DFT results

Q: What does r2SCAN meta-GGA give for Ta2Ge in I4/mcm?
A: The resistivity times mean free path along worst axis is 18.7 ×10⁻¹⁶ Ω m².

Q: What does r²SCAN+rVV10 give for CeYO2Br2 in P4mm?
A: The electron effective mass is 2.50 m_e.